orthorhombic Ga5P3Se3 (space group Pmm2, no. 25), N substitutional on Se, Wyckoff position 2h (0.5, 0.34, 0.73); r2SCAN with HSE06 band edges (remark: further charges may be stable); N_unpaired (q = 0) 1; N_unpaired (q = -1) 0.00
RhSF (space group P3m1), Ni on Rh's site; r2SCAN+rVV10 with HSE06 band edges (remark: further charges may be stable); N_unpaired (q = +1) 0.00; N_unpaired (q = 0) 1; N_unpaired (q = -1) 2
monoclinic BaIn2O4 (space group P21/c, no. 14), Mg substitutional on In, 4e (0.08, 0.24, 0.19); r2SCAN with HSE06 band edges (remark: further charges may be stable); N_unpaired (q = +2) 1; N_unpaired (q = 0) 1; N_unpaired (q = -1) 0.00
tetragonal AuAlTe2 (space group P42/m, no. 84), antisite Al on the Te sublattice; r2SCAN+rVV10 with HSE06 band edges (remark: further charges may be stable; From another starting structure this defect rearranged the whole cell, so a lower form exists, its energies are upper limits, and its levels may be wrong); N_unpaired (q = +3) 0.00; N_unpaired (q = +1) 0.00; N_unpaired (q = -1) 0.00; N_unpaired (q = -2) 1; N_unpaired (q = -3) 0.00
γ-germanium nitride (space group Fd-3m, no. 227), Ge vacancy, Wyckoff 16d, x = 0.5, y = 0.5, z = 0.5; r2SCAN with HSE06 band edges; N_unpaired (q = +4) 0.00; N_unpaired (q = +3) 1; N_unpaired (q = +2) 0.00; N_unpaired (q = +1) 1; N_unpaired (q = 0) 0.00; N_unpaired (q = -1) 3
orthorhombic ZnBe2S3 (space group Fdd2, no. 43), native Be interstitial; r2SCAN with HSE06 band edges; N_unpaired (q = +2) 0.00; N_unpaired (q = +1) 1; N_unpaired (q = 0) 0.00; N_unpaired (q = -1) 1; N_unpaired (q = -2) 0.00
hexagonal C3H3InO6 (indium formate) (space group P63, no. 173), Zn substitutional on In; r2SCAN+rVV10 with HSE06 band edges (remark: further charges may be stable); N_unpaired (q = 0) 1; N_unpaired (q = -1) 0.00
InSe3 (space group P1), Se vacancy, site 1a at 0.98 0.73 0.35; r2SCAN+rVV10 with HSE06 band edges (remark: further charges may be stable); N_unpaired (q = +2) 0.00; N_unpaired (q = +1) 1; N_unpaired (q = 0) 0.00; N_unpaired (q = -3) 1; N_unpaired (q = -4) 0.00
Ca2ZrTiSi2O10 (space group P-1), Al on Zr's site; r2SCAN with HSE06 band edges; N_unpaired (q = +1) 0.00; N_unpaired (q = 0) 1; N_unpaired (q = -1) 0.00
tetragonal Ga2TeS2 (space group I41md, no. 109), Te vacancy; r2SCAN+rVV10 with HSE06 band edges (remark: further charges may be stable); N_unpaired (q = +2) 0.00; N_unpaired (q = 0) 0.00; N_unpaired (q = -1) 1; N_unpaired (q = -2) 0.00
YCo3O6 (space group C2/m), Co on Y's site; r2SCAN with HSE06 band edges (remark: further charges may be stable); N_unpaired (q = 0) 4; N_unpaired (q = -1) 3; N_unpaired (q = -2) 2
K2GeF6 (space group P-3m1), Sr on K's site; r2SCAN with HSE06 band edges; N_unpaired (q = +1) 0.00; N_unpaired (q = 0) 1; N_unpaired (q = -1) 0.00
cadmium silicon phosphide chalcopyrite, native Si interstitial; r2SCAN with HSE06 band edges (remark: further charges may be stable); N_unpaired (q = +4) 0.00; N_unpaired (q = +3) 1; N_unpaired (q = +2) 0.00; N_unpaired (q = 0) 0.00
2H-barium nickelate (space group P63/mmc, no. 194), O vacancy; r2SCAN with HSE06 band edges; N_unpaired (q = +2) 0.00; N_unpaired (q = +1) 1; N_unpaired (q = 0) 0.00; N_unpaired (q = -1) 1
hexagonal BaZn(CO3)F2 (space group P63/m, no. 176), N substitutional on O; r2SCAN with HSE06 band edges (remark: further charges may be stable); N_unpaired (q = 0) 1; N_unpaired (q = -1) 0.00
triclinic Cu2ZnSnSeS3 (space group P1, no. 1), Sb substitutional on Sn; r2SCAN with HSE06 band edges; N_unpaired (q = +1) 0.00; N_unpaired (q = 0) 1; N_unpaired (q = -1) 0.00
monoclinic GeTa2O6 (space group Cc, no. 9), F substitutional on O, Wyckoff site 4a, x = 0.42, y = 0.42, z = 0.08; r2SCAN with HSE06 band edges (remark: further charges may be stable); N_unpaired (q = +1) 0.00; N_unpaired (q = 0) 1
tetragonal SrCuSeF (space group P4/nmm, no. 129), F vacancy; r2SCAN with HSE06 band edges; N_unpaired (q = +1) 0.00; N_unpaired (q = 0) 1
KLaTe2 (space group R-3m), N on Te's site; r2SCAN+rVV10 with HSE06 band edges; N_unpaired (q = +2) 1; N_unpaired (q = +1) 0.00; N_unpaired (q = 0) 1; N_unpaired (q = -1) 0.00
orthorhombic K2LiAlP2 (space group Ibam, no. 72), Co substitutional on Li; r2SCAN with HSE06 band edges (remark: further charges may be stable); N_unpaired (q = +1) 3; N_unpaired (q = 0) 2; N_unpaired (q = -1) 1
2H-tungsten disulfide (space group P63/mmc, no. 194), P substitutional on W; r2SCAN+rVV10 with HSE06 band edges (remark: further charges may be stable); N_unpaired (q = 0) 1; N_unpaired (q = -1) 0.00
monoclinic SrBi2O4 (space group C2/m, no. 12), Pb substitutional on Bi, crystallographic site 4i, (x, y, z) = (0.42, 0, 0.73); r2SCAN+rVV10 with HSE06 band edges; N_unpaired (q = +1) 0.00; N_unpaired (q = 0) 1; N_unpaired (q = -1) 0.00
cubic Mg6GeO8 (space group Fm-3m, no. 225), antisite Mg on the Ge sublattice; r2SCAN with HSE06 band edges (remark: further charges may be stable); N_unpaired (q = -1) 1; N_unpaired (q = -2) 0.00
OsSbSe (space group P21/c), Se vacancy; r2SCAN with HSE06 band edges (remark: further charges may be stable); N_unpaired (q = -1) 1; N_unpaired (q = -2) 0.00